Calculated properties

## platinum ditelluride (R$\bar{3}$m)
r2SCAN+rVV10 results
occupation n_5d per Pt atom: 8.8
mean energy of the filled platinum 5d states measured from the Fermi level: -4.34 eV
occupation n_5s per Te atom: 1.9
mean energy of the filled tellurium 5s states measured from the Fermi level: -11.86 eV
occupation n_5p per Te atom: 4.1
mean energy of the filled tellurium 5p states measured from the Fermi level: -3.57 eV